Simulation summary

r2SCAN run on Ir₇Ca₄As₆ [No. 229] finished: shear modulus of elasticity = 76.8 GPa, elastic modulus = 196 GPa, Poisson ratio (ν) = 0.28, crystallographic density D_x = 11.2 g cm⁻³, bulk modulus under hydrostatic loading = 145 GPa, A^U = 0.26
r2SCAN with spin–orbit coupling run on Zr2FeH5 [P4/ncc] finished: orbital moment μ_L of Fe for spins parallel to the c axis = 0.048 μ_B, μ_orb of Fe (spins ∥ a) = 0.052 μ_B
HSE06 run on HfO₂ [No. 29], pair made of a substitutional Y impurity at the Hf site and a substitutional Sc impurity at the Hf site (Y_{Hf}–Sc_{Hf}) (remark: the host may rearrange around Sc_Hf–Y_Hf(+1); a lower state of Sc_Hf–Y_Hf(+1) may be missing; shallow levels aren't counted) finished: upper limit of the stable charge-state range = 1 e
HSE06 with spin–orbit coupling run on ordered GeTe₀.₅Se₀.₅ [No. 160] finished: intrinsic Seebeck coefficient along the a axis at room temperature = -45 uV/K, intrinsic Seebeck coefficient along the a axis at 600 K = -63 uV/K, intrinsic Seebeck coefficient along the a axis at 900 K = -70 uV/K, undoped c-axis Seebeck coefficient at room temperature = -324 uV/K, undoped c-axis Seebeck coefficient at 600 K = -222 uV/K, undoped c-axis Seebeck coefficient at 900 K = -183 uV/K
r2SCAN with spin–orbit coupling run on Ag₂GeTe₃ [No. 9] (remark: The undoped crystal's own electrons and holes change the coefficient by 10 μV/K or more up to 10¹⁹ per cm³ at 300 K, up to 10¹⁹ at 600 K and up to 10²⁰ at 900 K, and the second set's often at heavier doping and lower temperature too. Those values, of which some even have their sign reversed, hang on the gap, and on giving electrons and holes the same relaxation time. r2SCAN usually makes a gap too narrow. HSE06 gives these bands a gap of 0.27 eV) finished: Seebeck coefficient S of the undoped material at room temperature along the principal axis of lowest conductivity = -109 uV/K, Seebeck coefficient S of the undoped material at 600 K along the principal axis of lowest conductivity = -42 uV/K, Seebeck coefficient S of the undoped material at 900 K along the principal axis of lowest conductivity = -10 uV/K
r2SCAN run on Zr6Ru5Al7 [P63/mcm] finished: Fermi-level DOS projected onto Zr 4d orbitals (per eV per Zr atom) = 0.79, Fermi-level DOS projected onto Ru 4d orbitals (per eV per Ru atom) = 0.53, Fermi-level DOS projected onto Al 3p orbitals (per eV per Al atom) = 0.37
HSE06 run on Hg₂SnMg₂S₅ [No. 160], pressure: 4 GPa finished: DOS within ~0.2 eV of E_F = 0.115 states/eV per atom
HSE06+BSE run on C₄H₈N₂O₄ [No. 12], pressure: 8 GPa finished: binding energy E_b of the lowest-energy direct exciton = 2.282 eV, lowest bright exciton energy = 3.994 eV